With DFT-PBE, we obtain for Cu2ZrIn [Fm-3m, no. 225] a cell volume V (Z = 4) of 267.2 Å³.
With DFT-r2SCAN, we obtain for Mn2GaPo [I4/mmm, no. 139] a cell volume V of 352.5 Å³ and a number of formula units Z of 4.
With DFT-r2SCAN, we obtain for WPd2In [P4/mmm] a cell volume V of 64.74 Å³ and a number of atoms in the cell of 4.
Calculations on Ni2MnReO6 [R3, no. 146] with DFT-r2SCAN yield a cell volume V (hexagonal axes) of 300.3 Å³, a number of formula units Z of 3 and a volume per atom of 10.01 Å³.
With r²SCAN+rVV10, we obtain for γ-copper(I) iodide [F-43m, no. 216] a cell volume V (Z = 4) of 213.9 Å³.
With PET-MAD-S 1.6 (machine-learned potential), we obtain for trirutile lithium hexafluorotitanate a cell volume V of 189.4 Å³ and a number of atoms in the cell of 18.
Calculations on BaO [P63/mmc] with DFT (LDA) yield a cell volume V (Z = 2) of 93.73 Å³.
Calculations on AgRhO2 [P63/mmc] with MACE-MPA-0+D3(BJ) (machine-learned potential) yield a cell volume V of 103.0 Å³ and a number of formula units Z of 2.